cubic elpasolite Cs$_2$KMnF$_6$ by vdW-DF2 -> formation energy -3.0 eV/atom